* tetragonal strontium nickel tungstate, Zn<sub>Ni</sub>, 1 in 4: PBEsol M<sub>tot</sub> per cell 5.998 Bohr magnetons, maximum atom-resolved spin moment 1.568 Bohr magnetons
* cesium mercury beryllium fluoride (CsHgBeF<sub>6</sub>) (C2, No. 5): r2SCAN Be NQCC (absolute value) 0.187 MHz, highest pure quadrupole resonance frequency of beryllium 0.101 MHz
* C13H16ClN3O2S (P-1): HSE06 calculated E<sub>gap</sub> 4.2 eV
* Ag4Ru6O19 (I23): r2SCAN mass per unit volume 6.01 g/cm³